## KReO4 in I41/a
r2SCAN shifted to the HSE06 gap results
n∞: 1.83
electronic part of the relative permittivity (εel): 3.35
index of refraction n for 589 nm light: 1.87
birefringence in the long-wavelength limit: 0.004
birefringence at 589 nm: 0.004
reciprocal dispersive power: 31
experimental value: refractive index 1.643 (tetragonal, at 589 nm)

## BaCeAcN3 in P21/m
r2SCAN shifted to the HSE06 gap results
n∞: 2.76
electronic part of the relative permittivity (εel): 7.63
index of refraction n for 589 nm light: 3.26
birefringence in the long-wavelength limit: 0.112
birefringence at 589 nm: 0.159
photon energy at which the direct absorption coefficient reaches 1 μm⁻¹: 2.20 eV

## Cu2GaS4Sb in Pmn21, No. 31
r2SCAN shifted to the HSE06 gap results
n∞: 3.07
electronic part of the relative permittivity (εel): 9.44
index of refraction n for 589 nm light: 3.81
birefringence in the long-wavelength limit: 0.193
birefringence at 589 nm: 0.726
photon energy at which the direct absorption coefficient reaches 1 μm⁻¹: 1.69 eV

## K2Pb2Te2S in C2/m
r2SCAN+rVV10 shifted to the HSE06 gap results
n∞: 2.78
electronic part of the relative permittivity (εel): 7.72
index of refraction n for 589 nm light: 3.82
birefringence in the long-wavelength limit: 0.400
birefringence at 589 nm: 1.216
photon energy at which the direct absorption coefficient reaches 1 μm⁻¹: 1.60 eV

## vacancy-ordered double perovskite Cs2WCl6 in Fm-3m
r2SCAN+U+rVV10 shifted to the HSE06 gap results
n∞: 1.90
electronic part of the relative permittivity (εel): 3.62
index of refraction n for 589 nm light: 1.97
photon energy at which the direct absorption coefficient reaches 1 μm⁻¹: 1.62 eV
computed onset–gap separation (E_onset − E_gap): 0.19 eV
photon energy at which the direct absorption coefficient reaches 10 μm⁻¹: 3.35 eV

## ErO8RbS2 in P-3, No. 147
r2SCAN shifted to the HSE06 gap results
n∞: 1.55
electronic part of the relative permittivity (εel): 2.41
index of refraction n for 589 nm light: 1.56
birefringence in the long-wavelength limit: 0.017
birefringence at 589 nm: 0.017
reciprocal dispersive power: 75

## Rb2Rh(NO3)5·H2O in P-1, No. 2
r2SCAN shifted to the HSE06 gap results
n∞: 1.68
electronic part of the relative permittivity (εel): 2.83
index of refraction n for 589 nm light: 1.72
birefringence in the long-wavelength limit: 0.098
birefringence at 589 nm: 0.106
reciprocal dispersive power: 29

## CaMn4O13Sr6 in P21, No. 4
r2SCAN+U shifted to the HSE06 gap results
n∞: 2.00
electronic part of the relative permittivity (εel): 4.01
index of refraction n for 589 nm light: 2.06
birefringence in the long-wavelength limit: 0.103
birefringence at 589 nm: 0.109
reciprocal dispersive power: 23

## As3F15Sr in P212121, No. 19
r2SCAN shifted to the HSE06 gap results
n∞: 1.40
electronic part of the relative permittivity (εel): 1.95
index of refraction n for 589 nm light: 1.41
birefringence in the long-wavelength limit: 0.010
birefringence at 589 nm: 0.011
reciprocal dispersive power: 76

## F9GaSc2 in P-3m1, No. 164
r2SCAN shifted to the HSE06 gap results
n∞: 1.41
electronic part of the relative permittivity (εel): 1.99
index of refraction n for 589 nm light: 1.42
birefringence in the long-wavelength limit: 0.001
birefringence at 589 nm: 0.001
reciprocal dispersive power: 83

## Bi2In4S9 in P-3c1, No. 165
r2SCAN shifted to the HSE06 gap with spin–orbit coupling results
n∞: 3.04
electronic part of the relative permittivity (εel): 9.23
index of refraction n for 589 nm light: 3.85
birefringence in the long-wavelength limit: 0.051
birefringence at 589 nm: 0.112
photon energy at which the direct absorption coefficient reaches 1 μm⁻¹: 2.02 eV

## AmLi5O6 in C2/m, No. 12
r2SCAN shifted to the HSE06 gap results
n∞: 2.19
electronic part of the relative permittivity (εel): 4.80
index of refraction n for 589 nm light: 2.44
birefringence in the long-wavelength limit: 0.069
birefringence at 589 nm: 0.171
photon energy at which the direct absorption coefficient reaches 1 μm⁻¹: 2.13 eV

## PbCdOCl2 in P21/c
r2SCAN shifted to the HSE06 gap results
n∞: 2.02
electronic part of the relative permittivity (εel): 4.07
index of refraction n for 589 nm light: 2.08
birefringence in the long-wavelength limit: 0.022
birefringence at 589 nm: 0.023
reciprocal dispersive power: 24

## FeKSSe in C2, No. 5
r2SCAN+rVV10 shifted to the HSE06 gap results
n∞: 2.37
electronic part of the relative permittivity (εel): 5.64
index of refraction n for 589 nm light: 2.72
birefringence in the long-wavelength limit: 0.267
birefringence at 589 nm: 0.404
photon energy at which the direct absorption coefficient reaches 1 μm⁻¹: 2.36 eV

## Cl6Cs2K3Tl in C2/m, No. 12
r2SCAN shifted to the HSE06 gap with spin–orbit coupling results
n∞: 1.65
electronic part of the relative permittivity (εel): 2.74
index of refraction n for 589 nm light: 1.68
birefringence in the long-wavelength limit: 0.011
birefringence at 589 nm: 0.013
reciprocal dispersive power: 32

## Cs2K2PuO6 in C2/m
r2SCAN shifted to the HSE06 gap results
n∞: 1.83
electronic part of the relative permittivity (εel): 3.36
index of refraction n for 589 nm light: 1.90
birefringence in the long-wavelength limit: 0.026
birefringence at 589 nm: 0.031
photon energy at which the direct absorption coefficient reaches 1 μm⁻¹: 3.80 eV